DFT results

We ran PBEsol on HfTiAg in P4/nmm, No. 129 (remark: without LO-TO splitting) and found that its highest-frequency Γ mode without LO–TO splitting is 294 cm^-1.
We ran PET-OMat-S (machine-learned potential) on Hf₃S in R3̄c, No. 167 (remark: without LO-TO splitting) and found that its highest-frequency Γ mode without LO–TO splitting is 415 cm^-1.